compound & space group & theory & magnetic moment per formula unit [μB] \\
\hline
Gd5Ni3 & I4/mcm & r2SCAN & 38.79 \\